With r2SCAN + SOC, we obtain for InRhCoZr (F-43m, cubic) a magnetic anisotropy constant of -0.42 MJ/m³ and a magnetic anisotropy energy of -0.17 meV per magnetic atom. With r2SCAN + SOC, we obtain for Fe2Ca2Si2C (C2/m, monoclinic) a magnetic anisotropy constant of 0.12 MJ/m³ and a magnetic anisotropy energy of 0.042 meV per magnetic atom. With r2SCAN + SOC, we obtain for MnVAs (P4/nmm, tetragonal) a magnetic anisotropy constant of -0.69 MJ/m³ and a magnetic anisotropy energy of -0.19 meV per magnetic atom. Calculations on Mn2NaRb3Br8 (P-3m1, trigonal) with r2SCAN + SOC yield a magnetic anisotropy constant of -0.12 MJ/m³ and a magnetic anisotropy energy of -0.19 meV per magnetic atom.